DFT results

crystal, symmetry, method, unit cell volume [Å³], number of formula units Z
AsNOTh2, P3m1, r²SCAN+rVV10, 98.85, 1